Simulation summary

Calculations on Ca<sub>2</sub>Ru<sub>7</sub>O<sub>18</sub> (space group No. 2) with r2SCAN meta-GGA yield an elastic constant C<sub>44</sub> of 78.9 GPa, an elastic constant C<sub>55</sub> of 56.2 GPa, an elastic constant C<sub>66</sub> of 60.3 GPa, an elastic constant C<sub>14</sub> of 13.6 GPa, an elastic constant C<sub>15</sub> of -20.4 GPa and an elastic constant C<sub>16</sub> of -9.8 GPa.